Calculated properties

Formula; Symmetry; Method; Result
rhombohedral BeCr₃Tc; R3m; r²SCAN; "volume of the conventional unit cell (hexagonal axes) 183.2 Å³; number of formula units Z 3; volume per atom 12.21 Å³"
orthorhombic Cl₂InS₂Sc; Pmm2; r2SCAN+rVV10; cell volume V (6 atoms) 140.9 Å³
monoclinic HfO₂; C2/m; DFT-LDA; "conventional cell volume 336.2 Å³; number of formula units Z 8"
ceria (CeO₂); Fm3̄m; GGA-PBEsol; "volume of the unit cell (Z = 4) 157.3 Å³; volume per atom 13.11 Å³"